P<sub>2</sub>SrZr (space group R-3m), temperature: 300, grain: 20, mass of: Zr, mass: 178.5 / Boltzmann equation in r2SCAN, with Zr's mass set to 178.5 (remark: without scattering by electrons; metallic, and in good metals electrons carry most of the heat; the lattice part leaves out scattering by electrons, so may be too high) / κ<sub>L</sub> along b at 300 K (r2SCAN, phonon BTE, modified mass for one element): 7.05 W m⁻¹ K⁻¹ / phonon thermal conductivity in the c direction at 300 K from the BTE with r2SCAN force constants and one element assigned a different mass: 5.25 W m⁻¹ K⁻¹ / mean phonon thermal conductivity κ<sub>ph</sub> for 20 nm grains at 300 K from the Boltzmann transport equation with r2SCAN force constants and an altered mass for one atomic species: 2.83 W m⁻¹ K⁻¹